compound  space group  functional  remark  result
Ru3B  P-31m  DFT-r2SCAN  -  unit cell volume 97.36 Å³; number of atoms in the cell 8; volume per atom 12.17 Å³
NiAs-type vanadium phosphide  P63/mmc  DFT-r2SCAN  doubtful: a missing or small moment may come from starting with too little spin, or none  unit cell volume (4 atoms) 53.13 Å³
15R-ZnS  R3m  DFT (LDA)  -  unit cell volume (hexagonal axes, Z = 15) 561.2 Å³
ordered W0.5Mo0.5S2  Cm  r2SCAN+D3(BJ)  -  unit cell volume 214.7 Å³; number of atoms in the cell 12